Calculated properties

Q: What does r2SCAN with HSE06 band edges give for a H interstitial defect (H_i) in rhombohedral Li2ScIO6 (No. 146)?
A: The (+/-) charge transition level above the VBM is 3.31 eV and the (+/-) charge transition level below the CBM is 1.35 eV.

Task: estimate the r2SCAN with HSE06 band edges result for N on the Sb site (N_Sb) in tetragonal Ti2FePtSb2 (No. 122).
Answer: (2+/+) charge transition level above the VBM 0.40 eV, (2+/+) charge transition level below the CBM 1.20 eV, (3-/4-) charge transition level above the VBM 0.99 eV and (3-/4-) charge transition level below the CBM 0.61 eV

Q: What does r2SCAN with HSE06 band edges give for a Be-on-Ge antisite defect (Be_Ge) in chalcopyrite BeGeN2?
A: The (-/2-) charge transition level above the VBM is 1.65 eV and the (-/2-) charge transition level below the CBM is 2.81 eV.

Q: What does DFT-HSE06 give for Al on the Si site (Al_Si) in orthorhombic Ca4MgSi2N6 (No. 70) (remark: further charges may be stable)?
A: The (0/-) charge transition level above the VBM is 0.35 eV and the (0/-) charge transition level below the CBM is 3.30 eV.

Q: What does DD-RSH-CAM give for interstitial O in monazite-type BiPO4 (P21/c)?
A: The (2+/0) charge transition level above the VBM is 1.97 eV, the (2+/0) charge transition level below the CBM is 4.51 eV, the (0/2-) charge transition level above the VBM is 3.65 eV and the (0/2-) charge transition level below the CBM is 2.84 eV.

Task: estimate the r2SCAN+rVV10 with HSE06 band edges result for Br on the S site (Br_S) in monoclinic Tl4SiS4 (No. 9) (on the 4a site, fractional coordinates 0.35, 0.35, 0.63).
Answer: (+/-) charge transition level above the VBM 1.81 eV and (+/-) charge transition level below the CBM 0.64 eV

Q: What does DFT-HSE06 give for a Pb substitutional on In in a-O-In-Ga-Zn (14.3 at.% In, 14.3 at.% Ga and 14.3 at.% Zn, balance O) (mean of the individual site values) (remark: this method failed its lab check; a learned potential made the glass)?
A: The (+/0) charge transition level above the VBM is 2.11 eV, the (+/0) charge transition level below the CBM is 0.58 eV, the (0/-) charge transition level above the VBM is 1.77 eV, the (0/-) charge transition level below the CBM is 0.92 eV, the (+/-) charge transition level above the VBM is 1.94 eV and the (+/-) charge transition level below the CBM is 0.75 eV.

Task: estimate the r2SCAN with HSE06 band edges result for Co on the Sr site (Co_Sr) in triclinic SrSi7P10 (No. 1).
Answer: (2+/+) charge transition level above the VBM 0.08 eV, (2+/+) charge transition level below the CBM 1.28 eV, (+/0) charge transition level above the VBM 0.32 eV, (+/0) charge transition level below the CBM 1.04 eV, (0/-) charge transition level above the VBM 0.91 eV and (0/-) charge transition level below the CBM 0.45 eV